BLYP gives tetragonal spinel ZnMn2O4 a Mn spin moment of 3.11 μ_B. MS2 gives MnGeP2 (space group I-42d) a Mn spin moment of 3.83 μ_B.